Computed values

r²SCAN gives K5Ag8ScF32 (P422, no. 89) a total spin moment per formula unit of 0.00 μB. r2SCAN+U predicts that Ba3V4O13 (C2/c) has a magnetic moment per formula unit of 0.00 μB. r²SCAN gives CoSb2-type RhP2 a total magnetic moment of 0.00 μB/formula unit. r2SCAN+rVV10 predicts that VMo2Te6 (C2/m, no. 12) has a magnetic moment per formula unit of 0.00 μB. r2SCAN+SOC gives GeV2C2Sn (P3m1, no. 156) (remark: another spin order may be lower) a net magnetic moment of 3.68 μB per formula unit. r2SCAN+rVV10 predicts that CoAgInSb (Pmn2_1, no. 31) (remark: another spin order may be lower) has a magnetic moment of 1.03 μB per formula unit. r²SCAN gives FeNi5Pt (Imm2, no. 44) (remark: another spin order may be lower) a net magnetic moment of 6.93 μB per formula unit. r²SCAN gives TlIn2Bi (P4/mmm, no. 123) a net magnetic moment of 0.00 μB per formula unit. r2SCAN+rVV10 predicts that PaCu2As2 (C2/m, no. 12) has a total magnetic moment of 0.96 μB/formula unit. GGA-PBE gives K3BiO4 (P2/c, no. 13) a total magnetic moment of 0.00 μB/formula unit. HSEsol gives CrHfAs2 (P-3m1, no. 164) a magnetic moment of 0.00 μB per formula unit. r²SCAN predicts that YMnNi4 (F-43m, no. 216) has a magnetic moment per formula unit of 5.61 μB.